Calculated properties

r2SCAN meta-GGA predicts that CuGaSeS (I2$_1$2$_1$2$_1$, no. 24) (evaluated at temperature T = 600 K) has a median heat-carrier MFP of 68 nm, a median group velocity of heat-carrying phonons of 2.5 km/s and a median lifetime of the phonons responsible for heat conduction of 25 ps.
r2SCAN meta-GGA predicts that LaPN$_2$ (C2/c, no. 15) (evaluated at temperature T = 600 K) has a median heat-carrier MFP of 11 nm, a median group velocity of heat-carrying phonons of 2.6 km/s and a median lifetime of the phonons responsible for heat conduction of 3.7 ps.
r2SCAN meta-GGA predicts that D022 VAl$_3$ (evaluated at temperature T = 300 K) has a median heat-carrier MFP of 40 nm, a median group velocity of heat-carrying phonons of 3.9 km/s and a median lifetime of the phonons responsible for heat conduction of 11 ps.
r2SCAN+U gives Co$_3$Cr$_4$(PO$_4$)$_6$ (P-1, no. 2) (evaluated at temperature T = 300 K) a median heat-carrier MFP of 57 nm, a median group velocity of heat-carrying phonons of 3.9 km/s and a median lifetime of the phonons responsible for heat conduction of 12 ps.
r2SCAN meta-GGA gives SrAlSiN$_3$ (P2$_1$, no. 4) (evaluated at temperature T = 600 K) a median heat-carrier MFP of 92 nm, a median group velocity of heat-carrying phonons of 4.3 km/s and a median lifetime of the phonons responsible for heat conduction of 15 ps.
r2SCAN+U gives BaMn3(P2O7)2 (P21/c) (at 300 K) a median heat-carrier MFP of 30 nm, a median group velocity of heat-carrying phonons of 2.8 km/s and a median lifetime of the phonons responsible for heat conduction of 9.7 ps.
r2SCAN+U gives LuWO$_4$ (lutetium tungsten oxide) (P2/c, no. 13) (evaluated at temperature T = 600 K) a median heat-carrier MFP of 13 nm, a median group velocity of heat-carrying phonons of 2.6 km/s and a median lifetime of the phonons responsible for heat conduction of 4.8 ps.
r2SCAN meta-GGA predicts that La$_2$ScGaO$_6$ (lanthanum scandium gallium oxide) (P2$_1$/c, no. 14) (evaluated at temperature T = 600 K) has a median heat-carrier MFP of 24 nm, a median group velocity of heat-carrying phonons of 3.2 km/s and a median lifetime of the phonons responsible for heat conduction of 7.9 ps.
r2SCAN meta-GGA predicts that HfZr$_3$O$_8$ (hafnium zirconium oxide) (P1, no. 1) (evaluated at temperature T = 300 K) has a median heat-carrier MFP of 44 nm, a median group velocity of heat-carrying phonons of 3.4 km/s and a median lifetime of the phonons responsible for heat conduction of 11 ps.
r2SCAN+rVV10 gives SrZrSe3 (Pnma) (at 600 K) a median heat-carrier MFP of 4.5 nm, a median group velocity of heat-carrying phonons of 2.0 km/s and a median lifetime of the phonons responsible for heat conduction of 2.4 ps.
r2SCAN meta-GGA predicts that La$_3$Gd$_5$O$_{12}$ (lanthanum gadolinium oxide) (I2$_1$2$_1$2$_1$, no. 24) (evaluated at temperature T = 300 K) has a median heat-carrier MFP of 110 nm, a median group velocity of heat-carrying phonons of 2.7 km/s and a median lifetime of the phonons responsible for heat conduction of 32 ps.
r2SCAN meta-GGA predicts that CaCrO$_4$ (calcium chromium oxide) (I4$_1$/a, no. 88) (evaluated at temperature T = 300 K) has a median heat-carrier MFP of 7.9 nm, a median group velocity of heat-carrying phonons of 2.9 km/s and a median lifetime of the phonons responsible for heat conduction of 2.8 ps.
r2SCAN meta-GGA gives CaSc2O4 (Cmcm) (at 300 K) a median heat-carrier MFP of 25 nm, a median group velocity of heat-carrying phonons of 4.2 km/s and a median lifetime of the phonons responsible for heat conduction of 5.5 ps.
r2SCAN meta-GGA gives CuGeO$_3$ (R-3, no. 148) (evaluated at temperature T = 600 K) a median heat-carrier MFP of 16 nm, a median group velocity of heat-carrying phonons of 2.6 km/s and a median lifetime of the phonons responsible for heat conduction of 5.7 ps.
r2SCAN meta-GGA gives CaTi2SnO6 (Amm2) (at 600 K) a median heat-carrier MFP of 8.1 nm, a median group velocity of heat-carrying phonons of 3.0 km/s and a median lifetime of the phonons responsible for heat conduction of 3.2 ps.
r2SCAN meta-GGA gives Sc$_3$SnS$_6$ (scandium tin sulfide) (R-3, no. 148) (evaluated at temperature T = 300 K) a median heat-carrier MFP of 73 nm, a median group velocity of heat-carrying phonons of 2.8 km/s and a median lifetime of the phonons responsible for heat conduction of 19 ps.